DFT results

Al10Si2O19 (Pm) was studied in DFT-r2SCAN (remark: signs depend on the cell's orientation), where its piezoelectric strain coefficient (d31) equals -1.4 pC/N, its piezoelectric strain coefficient (d32) equals -1.4 pC/N, its piezoelectric strain coefficient (d33) equals 4.6 pC/N and its piezoelectric strain coefficient (d35) equals -4.6 pC/N.
Zn3TeSe2 (Cc) was studied in r²SCAN+rVV10 and r²SCAN (remark: signs depend on the cell's orientation), where its piezoelectric strain coefficient (d31) equals 0.0 pC/N, its piezoelectric strain coefficient (d32) equals 0.0 pC/N, its piezoelectric strain coefficient (d33) equals 0.0 pC/N and its piezoelectric strain coefficient (d35) equals -0.1 pC/N.